DFT results

r2SCAN+U gives NaLaFeO4 [I4mm] a volume of the unit cell (14 atoms) of 175.0 Å³. r2SCAN+U gives tantalum tungsten oxide (TaWO5) [P21/c] a unit cell volume (28 atoms) of 331.8 Å³. r²SCAN gives Cd2ZnSSe2 [Imm2] a cell volume of 305.2 Å³ and a number of formula units Z of 2. r²SCAN gives α-ditantalum carbide [P-3m1] a unit-cell volume (Z = 1) of 41.40 Å³. r2SCAN+rVV10 gives arsenic dioxide [P21/m] a volume of the conventional unit cell of 165.5 Å³ and a number of atoms in the cell of 12. r²SCAN predicts that platinum zinc silicide (Pt7ZnSi2) [I4/mmm] has a unit cell volume (Z = 2) of 304.2 Å³. r2SCAN+U predicts that zinc cobalt fluoride (ZnCoF5) [P-1] has a volume of the unit cell of 170.4 Å³ and a number of formula units Z of 2. r²SCAN predicts that zirconium vanadium oxide (ZrVO4) [Pc] has a unit-cell volume of 128.7 Å³ and a number of formula units Z of 2.